1. a-Ti-Lu-Zr-O (cation ratio Ti:Lu:Zr = 48:40:12): r²SCAN+rVV10 (remark: a learned potential made the glass) harmonic heat capacity (500 K) 0.470 J/(g K), harmonic heat capacity (600 K) 0.486 J/(g K)
2. a-Si-B-Al-O (cation ratio Si:B:Al = 60:26:14): r²SCAN+rVV10 (remark: a learned potential made the glass) harmonic heat capacity (100 K) 0.281 J/(g K), harmonic heat capacity (150 K) 0.434 J/(g K), harmonic heat capacity (200 K) 0.565 J/(g K), harmonic heat capacity (250 K) 0.676 J/(g K), harmonic heat capacity (300 K) 0.771 J/(g K), harmonic heat capacity (400 K) 0.920 J/(g K)
3. amorphous Co-B alloy (12 at.% B, balance Co): r2SCAN meta-GGA (remark: a learned potential made the glass) harmonic heat capacity (100 K) 0.230 J/(g K), harmonic heat capacity (150 K) 0.317 J/(g K), harmonic heat capacity (200 K) 0.367 J/(g K), harmonic heat capacity (250 K) 0.396 J/(g K), harmonic heat capacity (300 K) 0.415 J/(g K), harmonic heat capacity (400 K) 0.436 J/(g K)
4. a-Nb-Ti-Ta-O (cation ratio Nb:Ti:Ta = 36:36:28): r²SCAN+rVV10 (remark: a learned potential made the glass) harmonic heat capacity (100 K) 0.178 J/(g K), harmonic heat capacity (150 K) 0.270 J/(g K), harmonic heat capacity (200 K) 0.342 J/(g K), harmonic heat capacity (250 K) 0.397 J/(g K), harmonic heat capacity (300 K) 0.438 J/(g K), harmonic heat capacity (400 K) 0.492 J/(g K)
5. a-Si-Al-Ti-B-O (cation ratio Si:Al:Ti:B = 40:31:19:10): r²SCAN+rVV10 (remark: a learned potential made the glass) harmonic heat capacity (100 K) 0.259 J/(g K), harmonic heat capacity (150 K) 0.414 J/(g K), harmonic heat capacity (200 K) 0.545 J/(g K), harmonic heat capacity (250 K) 0.653 J/(g K), harmonic heat capacity (300 K) 0.741 J/(g K), harmonic heat capacity (400 K) 0.872 J/(g K)
6. a-S-Si-Ag (26 at.% Si and 16 at.% Ag, balance S): r²SCAN+rVV10 (remark: a learned potential made the glass) harmonic heat capacity (100 K) 0.278 J/(g K), harmonic heat capacity (150 K) 0.364 J/(g K), harmonic heat capacity (200 K) 0.423 J/(g K), harmonic heat capacity (250 K) 0.464 J/(g K), harmonic heat capacity (300 K) 0.492 J/(g K), harmonic heat capacity (400 K) 0.525 J/(g K)
7. a-Ge-S-Se (37 at.% S and 15 at.% Se, balance Ge): r²SCAN+rVV10 (remark: a learned potential made the glass) harmonic heat capacity (100 K) 0.256 J/(g K), harmonic heat capacity (150 K) 0.323 J/(g K), harmonic heat capacity (200 K) 0.360 J/(g K), harmonic heat capacity (250 K) 0.380 J/(g K), harmonic heat capacity (300 K) 0.393 J/(g K), harmonic heat capacity (400 K) 0.407 J/(g K)
8. a-Ta-Si-O (cation ratio Ta:Si = 95:5): r²SCAN+rVV10 (remark: a learned potential made the glass) harmonic heat capacity (100 K) 0.130 J/(g K), harmonic heat capacity (150 K) 0.189 J/(g K), harmonic heat capacity (200 K) 0.235 J/(g K), harmonic heat capacity (250 K) 0.270 J/(g K), harmonic heat capacity (300 K) 0.297 J/(g K), harmonic heat capacity (400 K) 0.333 J/(g K)
9. a-Si:H (9 at.% H, 2.364 g/cm3): r²SCAN+rVV10 (remark: a learned potential made the glass) harmonic heat capacity (500 K) 0.863 J/(g K), harmonic heat capacity (600 K) 0.889 J/(g K)
10. a-Si₀.₅₈₅C₀.₄₁₅:H (35 at.% H, 2.136 g/cm3): r²SCAN+rVV10 (remark: a learned potential made the glass; the alloy has partly unmixed) harmonic heat capacity (100 K) 0.229 J/(g K), harmonic heat capacity (150 K) 0.411 J/(g K), harmonic heat capacity (200 K) 0.584 J/(g K), harmonic heat capacity (250 K) 0.741 J/(g K), harmonic heat capacity (300 K) 0.876 J/(g K), harmonic heat capacity (400 K) 1.08 J/(g K)
11. a-Zr-Al-Ti-O (cation ratio Zr:Al:Ti = 77:12:11): r²SCAN+rVV10 (remark: a learned potential made the glass) harmonic heat capacity (500 K) 0.592 J/(g K), harmonic heat capacity (600 K) 0.613 J/(g K)
12. amorphous Co-B-Al alloy (29 at.% B and 11 at.% Al, balance Co): r2SCAN meta-GGA (remark: a learned potential made the glass) harmonic heat capacity (100 K) 0.220 J/(g K), harmonic heat capacity (150 K) 0.331 J/(g K), harmonic heat capacity (200 K) 0.405 J/(g K), harmonic heat capacity (250 K) 0.455 J/(g K), harmonic heat capacity (300 K) 0.489 J/(g K), harmonic heat capacity (400 K) 0.531 J/(g K)
13. a-(Hf₀.₅₃Ti₀.₂₅Si₀.₂₂)O₂: r²SCAN+rVV10 (remark: a learned potential made the glass) harmonic heat capacity (500 K) 0.446 J/(g K), harmonic heat capacity (600 K) 0.465 J/(g K)
14. a-Ge-Te-Sb-Se (28 at.% Te, 26 at.% Sb and 14 at.% Se, balance Ge): r²SCAN+rVV10 (remark: a learned potential made the glass) harmonic heat capacity (100 K) 0.189 J/(g K), harmonic heat capacity (150 K) 0.216 J/(g K), harmonic heat capacity (200 K) 0.228 J/(g K), harmonic heat capacity (250 K) 0.234 J/(g K), harmonic heat capacity (300 K) 0.237 J/(g K), harmonic heat capacity (400 K) 0.241 J/(g K)
15. amorphous Ti-Zr-B-Si alloy (27 at.% Zr, 20 at.% B and 16 at.% Si, balance Ti): r2SCAN meta-GGA (remark: a learned potential made the glass) harmonic heat capacity (500 K) 0.478 J/(g K), harmonic heat capacity (600 K) 0.487 J/(g K)
16. amorphous Si49C23N19H9 at 2.643 g/cm³: r²SCAN+rVV10 (remark: a learned potential made the glass) harmonic heat capacity (500 K) 1.01 J/(g K), harmonic heat capacity (600 K) 1.08 J/(g K)
17. amorphous Al91Mg9 oxide: r²SCAN+rVV10 (remark: a learned potential made the glass) harmonic heat capacity (100 K) 0.221 J/(g K), harmonic heat capacity (150 K) 0.398 J/(g K), harmonic heat capacity (200 K) 0.557 J/(g K), harmonic heat capacity (250 K) 0.688 J/(g K), harmonic heat capacity (300 K) 0.792 J/(g K), harmonic heat capacity (400 K) 0.935 J/(g K)
18. amorphous Al60Zr40 oxide: r²SCAN+rVV10 (remark: a learned potential made the glass) harmonic heat capacity (500 K) 0.724 J/(g K), harmonic heat capacity (600 K) 0.757 J/(g K)
19. a-ITZO (In:Sn:Zn = 69:21:10): r²SCAN+rVV10 (remark: a learned potential made the glass) harmonic heat capacity (100 K) 0.168 J/(g K), harmonic heat capacity (150 K) 0.242 J/(g K), harmonic heat capacity (200 K) 0.299 J/(g K), harmonic heat capacity (250 K) 0.341 J/(g K), harmonic heat capacity (300 K) 0.370 J/(g K), harmonic heat capacity (400 K) 0.407 J/(g K)
20. a-Si₀.₃₇₅C₀.₅₁₃N₀.₁₁₃:H (20 at.% H, 2.098 g/cm3): r²SCAN+rVV10 (remark: a learned potential made the glass) harmonic heat capacity (100 K) 0.211 J/(g K), harmonic heat capacity (150 K) 0.387 J/(g K), harmonic heat capacity (200 K) 0.554 J/(g K), harmonic heat capacity (250 K) 0.704 J/(g K), harmonic heat capacity (300 K) 0.834 J/(g K), harmonic heat capacity (400 K) 1.03 J/(g K)
21. amorphous In88Zn12 oxide: r²SCAN+rVV10 (remark: a learned potential made the glass) harmonic heat capacity (500 K) 0.423 J/(g K), harmonic heat capacity (600 K) 0.434 J/(g K)
22. a-Se-Ge-Te (27 at.% Ge and 23 at.% Te, balance Se): r²SCAN+rVV10 (remark: a learned potential made the glass) harmonic heat capacity (100 K) 0.199 J/(g K), harmonic heat capacity (150 K) 0.235 J/(g K), harmonic heat capacity (200 K) 0.253 J/(g K), harmonic heat capacity (250 K) 0.263 J/(g K), harmonic heat capacity (300 K) 0.268 J/(g K), harmonic heat capacity (400 K) 0.274 J/(g K)
23. a-Zr₁₅.₂Al₁₀.₉Hf₁₀.₁O₅₇.₄N₆.₄: r²SCAN+rVV10 (remark: a learned potential made the glass) harmonic heat capacity (100 K) 0.149 J/(g K), harmonic heat capacity (150 K) 0.236 J/(g K), harmonic heat capacity (200 K) 0.307 J/(g K), harmonic heat capacity (250 K) 0.362 J/(g K), harmonic heat capacity (300 K) 0.402 J/(g K), harmonic heat capacity (400 K) 0.455 J/(g K)
24. a-Hf-W-La-O (cation ratio Hf:W:La = 57:38:5): r²SCAN+rVV10 (remark: a learned potential made the glass) harmonic heat capacity (500 K) 0.340 J/(g K), harmonic heat capacity (600 K) 0.353 J/(g K)